Computed values

According to DFT (r2SCAN), CrAs (F-43m) has a total magnetic moment per formula unit of 3.0 μB. At the DFT (r2SCAN) level, Mg4TeSe2S (Pmn21) shows a total magnetic moment per formula unit of 0.00 μB. At the r²SCAN+U level, NaFePd2O6 (C2/m) shows a total magnetic moment per formula unit of 0.00 μB. At the DFT (r2SCAN) level, orthorhombic intermetallic BaCo2Ga2 (Fddd, No. 70) shows a total magnetic moment per formula unit of 0.00 μB. At the DFT (r2SCAN) level, Sr2MgNiMn4O12 (C2/m) (remark: the magnetic order is undecided) shows a total magnetic moment per formula unit of 2.0 μB. According to DFT (r2SCAN), Hg3O2F2 (P42/mbc) has a total magnetic moment per formula unit of 0.00 μB. At the r²SCAN+rVV10 level, Cu2Sb-type MnAlGe (P4/nmm) shows a total magnetic moment per formula unit of 2.36 μB. According to DFT (r2SCAN), CrFeIr4Ge2 (R-3m) (remark: another spin order may be lower) has a total magnetic moment per formula unit of 8.02 μB. At the r²SCAN+SOC level, hexagonal iron silicide (FeSi) (P6_3/mmc, No. 194) (remark: another spin order may be lower) shows a total magnetic moment per formula unit of 2.04 μB. According to DFT (r2SCAN), rhombohedral tantalum cobalt silicide (Ta6Co6Si) (R-3m, No. 166) has a total magnetic moment per formula unit of 0.00 μB. At the DFT (r2SCAN) level, monoclinic K2NaNbO2(O2)2 (P2_1, No. 4) shows a total magnetic moment per formula unit of 0.00 μB. At the r²SCAN+rVV10 level, orthorhombic cesium nitride (CsN3) (Pnma, No. 62) shows a total magnetic moment per formula unit of 0.00 μB.